orthorhombic Rh6In5Al (Cmmm) by r2SCAN → C_abs/V of a small sphere in water (400–700 nm) 18 μm²/μm³, C_abs/V of a small sphere in water (700–1350 nm) 7.7 μm²/μm³
orthorhombic TaV6W5 (Immm) by r2SCAN → C_abs/V of a small sphere in water (400–700 nm) 11 μm²/μm³, C_abs/V of a small sphere in water (700–1350 nm) 5.2 μm²/μm³